MnIr5 (Cmmm) / DFT-PBEsol / cell volume V: 163.6 Å³ / number of atoms in the cell: 12 / volume per atom: 13.63 Å³
SnPbBa2O6 (P4/mmm) / DFT-PBEsol / volume of the conventional unit cell: 152.8 Å³ / number of formula units Z: 1 / volume per atom: 15.28 Å³
ordered Ba0.25Ca0.75 (P63/mmc) / r²SCAN+rVV10 / cell volume V (8 atoms): 383.4 Å³ / volume per atom: 47.93 Å³
ZnCaF5 (C2/c) / DFT-PBEsol / unit cell volume: 398.2 Å³ / number of formula units Z: 4 / volume per atom: 14.22 Å³
NaLa2CoO6 (P21/c) / r²SCAN+U / volume of the unit cell (20 atoms): 248.4 Å³ / volume per atom: 12.42 Å³
γ-uranium(VI) oxide (I41/amd) / DFT-r2SCAN / unit cell volume: 961.9 Å³ / number of atoms in the cell: 64
CdCoEr4 (F-43m) / DFT-PBE / unit cell volume (96 atoms): 2356 Å³
Ga2Au2SeS3 (Cm) / DFT-r2SCAN / unit-cell volume: 393.2 Å³ / number of formula units Z: 2
MoHfC (P3m1) / PET-OMat-S (machine-learned potential) / conventional cell volume: 42.55 Å³ / number of formula units Z: 1
VTiGeC (P63mc) / DFT-r2SCAN / cell volume: 99.92 Å³ / number of formula units Z: 2
Ag2ZnPbTe4 (I-42m) / SevenNet-l3i5 (machine-learned potential) / cell volume V (16 atoms): 551.0 Å³
Nb3HfSi3Ge (Pm) / DFT-PBE / volume of the unit cell: 130.0 Å³ / number of atoms in the cell: 8